First-principles data

When Mg2MnF6 [No. 136] is calculated with r²SCAN+U, the unit cell volume is 209.0 Å³ and the number of atoms in the cell is 18.
When FrCuS [No. 63] is calculated with r²SCAN+rVV10, the unit-cell volume (Z = 4) is 408.1 Å³.
When Ta2Mo3N5 [No. 187] is calculated with optPBE-vdW, the cell volume V is 106.3 Å³ and the number of atoms in the cell is 10.
We ran r2SCAN on MnFe2Co2 [C2/m] (remark: doubtful) and found that its unit cell volume is 119.5 Å³ and its number of atoms in the cell is 10.
We ran SevenNet-0 (machine-learned potential) on Cu3In2AlO6 [C2/m] and found that its cell volume (Z = 2) is 310.2 Å³ and its volume per atom is 12.93 Å³.
When YCo2P2 [I4/mmm] is calculated with r2SCAN, the cell volume V (Z = 2) is 137.5 Å³ and the volume per atom is 13.75 Å³.
When Ga5N3PAs [Imm2] is calculated with PBEsol, the cell volume is 296.1 Å³ and the number of atoms in the cell is 20.
When Sr2MgBi2 [Cmc21] is calculated with PET-OMat-S (machine-learned potential), the cell volume is 732.0 Å³ and the number of formula units Z is 4.
We ran r²SCAN+rVV10 on MgAl2Te3Se [No. 160] and found that its conventional cell volume (hexagonal axes, Z = 3) is 615.7 Å³ and its volume per atom is 29.32 Å³.
When rubidium [No. 139] is calculated with SevenNet-0 (machine-learned potential) (remark: doubtful: the result may have an error that comes from the set-up or the analysis), the cell volume (2 atoms) is 205.0 Å³.
When rocksalt lithium chloride [No. 225] is calculated with LDA, the volume of the unit cell (8 atoms) is 124.2 Å³.
We ran r2SCAN on Bi3O3S [R-3] and found that its unit cell volume (hexagonal axes, Z = 6) is 847.6 Å³.